Formula	Space group	Case	Theory	Result
Pb2Hg4O(NO3)6	Fd-3m	-	r2SCAN	molar heat capacity at constant volume at 50 K 232 J/(mol K); molar heat capacity at constant volume at 100 K 363 J/(mol K); molar heat capacity at constant volume at 200 K 453 J/(mol K); molar heat capacity at constant volume at 298 K 521 J/(mol K); molar heat capacity at constant volume at 600 K 657 J/(mol K); molar heat capacity at constant volume at 1000 K 722 J/(mol K)
LaRuPdGe2	No. 119	-	r2SCAN	energy above the ground-state hull 43 meV per atom; E_coh 5.19 eV/atom; density of states at the Fermi level 0.48 per eV per atom; unenhanced Sommerfeld coefficient γ 5.60 mJ/(mol K²); ρ_calc 8.60 g/cc
Ga2Si2O7	No. 15	element: O	harmonic phonons in HSE06 (as a correction to r²SCAN's)	HSE06 ratio of the top to the bottom of the first phonon gap (1 if gapless) 1.06; E_ZPE from HSE06 phonons 91.0 meV per atom; lattice vibrational entropy at 298 K from HSE06 harmonic phonons 163 J/(mol K); CV (298 K, harmonic, HSE06) 178 J/(mol K); O-projected mean phonon frequency ⟨ω⟩ from HSE06 528 cm-1; HSE06 mean force constant of O 348 N/m
ordered Ta0.5Nb0.5Pd	No. 123	-	r2SCAN	energy above the ground-state hull 65 meV per atom; E_coh 5.94 eV/atom; density of states at the Fermi level 0.75 per eV per atom; unenhanced Sommerfeld coefficient γ 3.56 mJ/(mol K²); ρ_calc 12.57 g/cc; ΔEf with SOC -0.291 eV/atom
MgAl2VO6	No. 1	-	r²SCAN+U	S_vib(50 K) 2 J/(mol K); S_vib(100 K) 15 J/(mol K); S_vib(200 K) 68 J/(mol K); S_vib(298 K) 126 J/(mol K); S_vib(600 K) 266 J/(mol K); S_vib(1000 K) 386 J/(mol K)
MgSn2HgSe4	P2/m	-	PBEsol	lowest zone-centre optic mode frequency (negative when imaginary) 40.81 cm-1; coefficient of linear expansion at 300 K averaged over the three principal axes 21.18 ×10⁻⁶ K⁻¹; mean Gruneisen parameter ⟨γ⟩ (300 K) 2.279; heat capacity at constant pressure (300 K) 204.64 J/(mol K); S_298.15 366.48 J/(mol K)
CeInOS2	No. 129	-	r2SCAN	energy above the ground-state hull 1 meV per atom; E_coh 5.12 eV/atom; density of states at the Fermi level 0.70 per eV per atom; unenhanced Sommerfeld coefficient γ 8.20 mJ/(mol K²); ρ_calc 5.58 g/cc
NbSn3Se6Te2	No. 156	-	PBEsol+DMFT	linear specific heat coefficient γ 22.38 mJ/(mol K²)